Computed values

1. hexagonal SrLa$_{2}$Ag$_{3}$Au$_{3}$ (P$\bar{6}$2m): r²SCAN volume 25 A^3/atom
2. hexagonal La$_{2}$AuCuGe$_{2}$ (P$\bar{6}$m2): LAK volume 24 A^3/atom